Q: What does r²SCAN and r²SCAN+rVV10 give for NaMgSb in P4/nmm, no. 129?
A: The low-frequency dielectric constant is 14.8.

Q: What does r²SCAN with HSE06 band edges give for an interstitial hydrogen atom in Fr2ZrW3O12 in C2, no. 5 (remark: further charges may be stable)?
A: The emission FWHM at 300 K for hole capture in charge state 0 is 0.63 eV.